| formula | symmetry | method | result |
|---|---|---|---|
| Ni2 Pd1 Pt3 | P4/mmm, #123 | DFT-r2SCAN | main component V_zz of the EFG tensor at Ni 3.08 ×10²¹ V/m²; nickel electric field gradient (EFG) asymmetry parameter 0.00; Ni quadrupolar coupling constant C_Q (absolute value) 12.1 MHz; highest-frequency Ni NQR line 6.04 MHz; main component V_zz of the EFG tensor at Pd 0.26 ×10²¹ V/m²; palladium electric field gradient (EFG) asymmetry parameter 0.00 |
| NpCu4Al8 | I4/mmm | DFT-r2SCAN | main component V_zz of the EFG tensor at Cu -2.47 ×10²¹ V/m²; copper electric field gradient (EFG) asymmetry parameter 0.74; Cu quadrupolar coupling constant C_Q (absolute value) 13.1 MHz; highest-frequency Cu NQR line 7.14 MHz |
| CsTlF3 | Fm-3m | DFT-r2SCAN | main component V_zz of the EFG tensor at Cs 0.00 ×10²¹ V/m²; main component V_zz of the EFG tensor at F 9.38 ×10²¹ V/m²; fluorine electric field gradient (EFG) asymmetry parameter 0.00 |
| Ag6 Br12 Mn1 | R3̄, #148 | r2SCAN+U+rVV10 | main component V_zz of the EFG tensor at Ag -3.29 ×10²¹ V/m²; silver electric field gradient (EFG) asymmetry parameter 0.57; main component V_zz of the EFG tensor at Mn 0.14 ×10²¹ V/m²; manganese electric field gradient (EFG) asymmetry parameter 0.00; Mn quadrupolar coupling constant C_Q (absolute value) 1.09 MHz; highest-frequency Mn NQR line 0.328 MHz |
| As1 Hf4 Ni2 P1 | Pm, #6 | DFT-r2SCAN | main component V_zz of the EFG tensor at As 2.32 ×10²¹ V/m²; arsenic electric field gradient (EFG) asymmetry parameter 0.39; As quadrupolar coupling constant C_Q (absolute value) 17.4 MHz; highest-frequency As NQR line 8.93 MHz; main component V_zz of the EFG tensor at P 0.98 ×10²¹ V/m²; phosphorus electric field gradient (EFG) asymmetry parameter 0.24 |
| Mo1 Ni6 V1 | Pmm2, #25 | DFT-r2SCAN | main component V_zz of the EFG tensor at V 1.61 ×10²¹ V/m²; vanadium electric field gradient (EFG) asymmetry parameter 0.51; V quadrupolar coupling constant C_Q (absolute value) 2.02 MHz; highest-frequency V NQR line 0.422 MHz; main component V_zz of the EFG tensor at Mo 2.82 ×10²¹ V/m²; molybdenum electric field gradient (EFG) asymmetry parameter 0.75 |
| Ba3 Mn1 Np1 S6 | R3̄c, #167 | r2SCAN+rVV10 | main component V_zz of the EFG tensor at Ba 4.93 ×10²¹ V/m²; barium electric field gradient (EFG) asymmetry parameter 0.09; Ba quadrupolar coupling constant C_Q (absolute value) 28.2 MHz; highest-frequency Ba NQR line 14.1 MHz; main component V_zz of the EFG tensor at Mn -0.29 ×10²¹ V/m²; manganese electric field gradient (EFG) asymmetry parameter 0.02 |
| Fe1 O10 Si4 Zn1 | P4/ncc, #130 | r2SCAN+U | main component V_zz of the EFG tensor at Si -2.44 ×10²¹ V/m²; silicon electric field gradient (EFG) asymmetry parameter 0.29 |
| Fe2IrGa | P4/mmm | DFT-r2SCAN | main component V_zz of the EFG tensor at Fe -6.21 ×10²¹ V/m²; iron electric field gradient (EFG) asymmetry parameter 0.22; main component V_zz of the EFG tensor at Ga 3.42 ×10²¹ V/m²; gallium electric field gradient (EFG) asymmetry parameter 0.00; Ga quadrupolar coupling constant C_Q (absolute value) 14.2 MHz; highest-frequency Ga NQR line 7.08 MHz |
| Ga2 La1 Pt5 | Immm, #71 | DFT-r2SCAN | main component V_zz of the EFG tensor at La 6.93 ×10²¹ V/m²; lanthanum electric field gradient (EFG) asymmetry parameter 0.51; La quadrupolar coupling constant C_Q (absolute value) 34.5 MHz; highest-frequency La NQR line 7.20 MHz; main component V_zz of the EFG tensor at Ga 6.47 ×10²¹ V/m²; gallium electric field gradient (EFG) asymmetry parameter 0.69 |
| Al1 Ni14 Zn1 | Amm2, #38 | DFT-r2SCAN | main component V_zz of the EFG tensor at Zn 2.19 ×10²¹ V/m²; zinc electric field gradient (EFG) asymmetry parameter 0.41; Zn quadrupolar coupling constant C_Q (absolute value) 6.47 MHz; highest-frequency Zn NQR line 1.88 MHz; main component V_zz of the EFG tensor at Al 0.97 ×10²¹ V/m²; aluminum electric field gradient (EFG) asymmetry parameter 0.18 |
| MnIn2AlS6 | C2/c | DFT-r2SCAN | main component V_zz of the EFG tensor at Mn 0.67 ×10²¹ V/m²; manganese electric field gradient (EFG) asymmetry parameter 0.97; Mn quadrupolar coupling constant C_Q (absolute value) 5.32 MHz; highest-frequency Mn NQR line 1.42 MHz; main component V_zz of the EFG tensor at In -6.34 ×10²¹ V/m²; indium electric field gradient (EFG) asymmetry parameter 0.82 |